Simulation summary

## monoclinic Al4GaInN2P4 (Cm)
HSE06 results
volume: 17 Å³ per atom

## VWO4 (Pbcn)
r2SCAN+U results
largest atomic moment: 1.55 μB
magnetisation: 0.55 T
size of the spin polarisation at Fermi level: 100 %
lead of parallel spins over the best other order: 8 meV per magnetic atom

## tetragonal Zn2CoO4 (zinc cobalt oxide) (P4_122)
r2SCAN+U results
mean on site force constant (Zn): 162 N/m
mean on site force constant (Co): 498 N/m
mean on site force constant (O): 221 N/m

## cubic intermetallic Pd2ZnAl (Fm-3m)
r2SCAN results
interband ε2 (3 eV): 4.7
interband ε2 (5 eV): 7.3

## monoclinic K2PaSe3 (potassium protactinium selenide) (C2/m)
r2SCAN+rVV10 results
largest spin moment within a sphere: 0.99 μB

## monoclinic Cl3H2K (C2/c)
r2SCAN results
volume: 22 Å³ per atom

## cubic CaSe (calcium selenide) (F-43m)
r2SCAN results
bulk modulus: 35 GPa
measured: CaSe (Fm-3m): bulk modulus = 52 GPa (298 K, isothermal)

## Rb2LiIrBr6 (P-3m1)
PBEsol results
mean electronic relative permittivity: 3.607
long-wavelength refractive index (mean over directions): 1.899

## AcAlPuO6 (P312)
r2SCAN+U results
mean Bader basin volume (Al): 3.3 Å³
mean Bader basin volume (Ac): 22.7 Å³
mean Bader basin volume (Pu): 13.8 Å³
mean Bader basin volume (O): 15.1 Å³

## O60La20Al20 glass, P-on-O substitution (P_O), mean across sites
r2SCAN results
remark: the same calculation in HSE06 failed its lab check; a learned potential made the glass
transition level above valence band (+1/0): 2.63 eV
transition level above valence band (0/-1): 1.83 eV
transition level above valence band (+1/-1): 2.23 eV

## Cs3Ca2PaTe6 (C2/m)
r2SCAN+rVV10 results
mean Bader charge (Cs): 0.76 e
mean Bader charge (Ca): 1.48 e
mean Bader charge (Pa): 1.97 e
mean Bader charge (Te): -1.20 e

## monoclinic BrCaFeO2 (C2/m)
r2SCAN+U results
volume: 17 Å³ per atom

## HgSc5Cr5F30 (Amm2)
r2SCAN+U results
shear modulus: 42 GPa
Young's modulus: 110 GPa

## hexagonal FeGa2AlO6 (iron gallium aluminum oxide) (P-6m2)
r2SCAN+U results
largest atomic moment: 3.65 μB
magnetisation: 0.00 T
lead of parallel spins over the best other order: -335 meV per magnetic atom

## orthorhombic CuMgInTe3 (copper magnesium indium telluride) (C222_1), temperature: 600, bands: hse06, carriers: holes, doping: 19
strained cells' stresses (r2SCAN) results
longitudinal modulus, as AMSET was given it: 69 GPa

## MgZrP (P4/nmm)
r2SCAN results
colour CIELAB (L*): 69
colour CIELAB (a*): 1
colour CIELAB (b*): -4
colour CIELAB (C*): 4

## 3R-CuInO2, hole-type charge carriers
PBEsol on HSE06 bands results
remark: The power factor isn't converged with the carriers' mesh of wavevectors
density of states mass of all valleys at 300 K: 9.6 m_e
effective density of states at 300 K: 75 ×10¹⁹ per cm³
modelled Seebeck coefficient at 1e18 per cm3 at 300 K: 700 μV/K
modelled highest power factor at 300 K: 21 μW/(cm K²)
electronic permittivity: 4.80
static permittivity: 8.2

## Au2AgZn (P4/mmm), at 16 GPa
HSE06 results
lowest optical phonon at the zone centre (negative if imaginary): 81.89 cm⁻¹

## rhombohedral Ni2PtGe4 (nickel platinum germanide) (R-3m)
r2SCAN results
resistivity times mean free path along worst axis: 19.5 ×10⁻¹⁶ Ω m²

## tetragonal intermetallic V2Pd3 (I4/mmm)
r2SCAN results
net moment: 0.0 μB per atom

## tetragonal LaIr2SnSb (lanthanum iridium tin antimonide) (P4/nmm)
r2SCAN results
electrons per atom (filled shells, La 5d): 2.1
band centre from the Fermi level (filled shells, La 5d): -2.66 eV
electrons per atom (filled shells, La 4f): 0.2
band centre from the Fermi level (filled shells, La 4f): -1.84 eV
electrons per atom (filled shells, Ir 5d): 8.2
band centre from the Fermi level (filled shells, Ir 5d): -2.87 eV

## Ga2AlAsSb2 (I-4m2), -2% uniaxial strain along [110]
r2SCAN results
volume: 22 Å³ per atom

## BaEu6H2Si3B6O26 (P6mm)
HSE06 results
computed band gap: 3.3 eV

## orthorhombic Mn3Ge (manganese germanide) (Pmmn)
r2SCAN results
rms displacement at 298 K (Mn, a): 0.079 Å
rms displacement at 298 K (Mn, b): 0.084 Å
rms displacement at 298 K (Mn, c): 0.083 Å
rms displacement at 298 K (Ge, a): 0.076 Å
rms displacement at 298 K (Ge, b): 0.076 Å
rms displacement at 298 K (Ge, c): 0.076 Å

## film of TiAlN2 (001) (P4/mmm) [rock salt (100)] on niobium nitride (10-10) (P-6m2)
r2SCAN+rVV10 results
work of separation: 4.24 J/m²
shortest distance across: 1.89 Å
contact potential: -3.09 eV

## hexagonal C2SSeTi4 (P-6m2)
LDA results
volume: 12 Å³ per atom

## Ca3Bi2Sb (P63/mcm)
r2SCAN+rVV10 results
lowest optical vibration at Γ: 46 cm⁻¹
highest vibration at Γ, without the longitudinal shift: 190 cm⁻¹

## tetragonal SrCuF4 (strontium copper fluoride) (I4/mcm)
HSE06 results
electronic permittivity: 2.23
refractive index: 1.49
birefringence: 0.021
reflectance below the gap: 0.039
electronic polarisability: 5.88 Å³ per formula unit

## amorphous Si70Y24Al6 oxynitride with 50% N
r2SCAN+rVV10 results
remark: a learned potential made the glass; this method failed its lab check; its conductivities tend to be low
Allen-Feldman thermal conductivity at 300 K: 0.931 W/(m K)
thermal diffusivity at 300 K: 0.454 mm²/s

## orthorhombic CuF2O2Rb3 (Cmcm)
HSE06 results
computed band gap: 3.1 eV

## Bi4V2O11 (P1)
r2SCAN+SOC results
valence spin splitting: 15 meV
valence spin splitting coefficient α: 0.17 eV Å
conduction spin splitting: 440 meV

## monoclinic CuO (copper oxide) (C2/m)
r2SCAN+U results
mean Bader basin volume (Cu): 9.2 Å³
mean Bader basin volume (O): 10.4 Å³